ThCr2Si2-type BaCo2As2, (103) face, Co-terminated, with As beneath / r2SCAN meta-GGA / local moment on the cobalt atoms nearest the surface 1.70 Bohr magnetons
F6 Hf1 Pd1 (space group R-3, #148), (10-11) face, terminated by a half-occupied layer of Pd, with F beneath / r2SCAN meta-GGA / local moment on the palladium atoms nearest the surface 0.00 Bohr magnetons
Fe5 Ga1 (space group Cmmm, #65), (001) face, terminated by a half-occupied layer of Fe, with Fe2Ga beneath / r2SCAN meta-GGA / local moment on the iron atoms nearest the surface 2.95 Bohr magnetons
C1 Fe1 Ga1 Y2 (space group P4/mmm, #123), (110) face, terminated by a half-occupied layer of Y, with FeGaC beneath / r2SCAN meta-GGA / local moment on the iron atoms nearest the surface 2.21 Bohr magnetons
Co1 Cs2 F6 Na1 (space group C2/m, #12), (11-1) face, Cs-terminated, with F beneath / r2SCAN+U / local moment on the cobalt atoms nearest the surface 3.12 Bohr magnetons
Ba2 O10 W3 (space group C2/m, #12), (001) face, terminated by a half-occupied layer of O, with WO2 beneath / r2SCAN+U / local moment on the tungsten atoms nearest the surface 0.00 Bohr magnetons
Cu2 Si2 U1 (space group I4/mmm, #139), (103) face, Cu-terminated, with Si beneath / r2SCAN meta-GGA / local moment on the uranium atoms nearest the surface 2.36 Bohr magnetons
Na2Cu(SO4)2·2H2O (space group P21/c, #14), (010) face, H-terminated, with O beneath / r2SCAN meta-GGA / local moment on the copper atoms nearest the surface 0.73 Bohr magnetons
Mn2CoAl2B2 (space group Cmmm), (001) surface, ending in half a plane of Mn2Co over Al2B2 / r2SCAN meta-GGA / local moment on the manganese atoms nearest the surface 3.42 Bohr magnetons / local moment on the cobalt atoms nearest the surface 1.73 Bohr magnetons
Fe1 O6 Sr2 Ta1 (space group P21/c, #14), (10-1) face, terminated by a half-occupied layer of O, with a half-occupied layer of O and O beneath / r2SCAN+U / local moment on the iron atoms nearest the surface 3.71 Bohr magnetons
SrLaCrO4 (space group I4mm), (110) surface, ending in half a plane of O over SrLaCrO2 / r2SCAN+U / local moment on the chromium atoms nearest the surface 2.25 Bohr magnetons
orthorhombic CoSe2 (space group Pnnm, #58), (010) face, Se-terminated, with Co beneath / r2SCAN meta-GGA / local moment on the cobalt atoms nearest the surface 1.19 Bohr magnetons
Mn3Fe4V6O24 (space group P-1), (01-1) surface, ending in O over half a plane of Mn2O2 and VO2 / r2SCAN+U / local moment on the manganese atoms nearest the surface 4.04 Bohr magnetons / local moment on the iron atoms nearest the surface 3.75 Bohr magnetons
C2H4CuN8O2 (space group P-1, #2), (10-1) face, H-terminated, with N beneath / r2SCAN+rVV10 / local moment on the copper atoms nearest the surface 0.71 Bohr magnetons
Mn1 O3 Si1 (space group C2/c, #15), (110) face, O-terminated, with Mn beneath / r2SCAN+U / local moment on the manganese atoms nearest the surface 4.02 Bohr magnetons
cementite-type Co3C, (010) face, Co-terminated, with CoC beneath / r2SCAN meta-GGA / local moment on the cobalt atoms nearest the surface 1.58 Bohr magnetons
Eckstrom–Adcock carbide (Fe7C3) (space group P63mc, #186), (10-10) face, Fe-terminated, with 2 Fe beneath / r2SCAN meta-GGA / local moment on the iron atoms nearest the surface 2.59 Bohr magnetons
Mn1 Pt3 Se8 (space group R-3m, #166), (0001) face, terminated by 4 Se, with MnPt3 beneath / r2SCAN+rVV10 / local moment on the manganese atoms nearest the surface 3.27 Bohr magnetons
In1 O5 V2 (space group Cmcm, #63), (100) face, In1 O5 V2-terminated, with In1 O5 V2 beneath / r2SCAN meta-GGA / local moment on the vanadium atoms nearest the surface 1.33 Bohr magnetons
Ba1 Fe2 Gd1 O5 (space group Pmma, #51), (201) face, terminated by a half-occupied layer of Ba, with 2 O beneath / r2SCAN+U / local moment on the gadolinium atoms nearest the surface 6.87 Bohr magnetons
MnPdO4 (space group C2/m), (100) surface, ending in 2 O over MnPd / r2SCAN+U+rVV10 / local moment on the manganese atoms nearest the surface 2.72 Bohr magnetons
Eu1 Ge1 Li2 S4 (space group I-42m, #121), (100) face, terminated by 2 S, with Li2EuGe beneath / r2SCAN meta-GGA / local moment on the europium atoms nearest the surface 6.86 Bohr magnetons
L21 Co2VGa, (110) face, Co2VGa-terminated, with Co2VGa beneath / r2SCAN meta-GGA / local moment on the cobalt atoms nearest the surface 1.13 Bohr magnetons
O6 Ru1 Sr2 Y1 (space group P21/c, #14), (010) face, O-terminated, with O and Sr beneath / r2SCAN meta-GGA / local moment on the ruthenium atoms nearest the surface 1.36 Bohr magnetons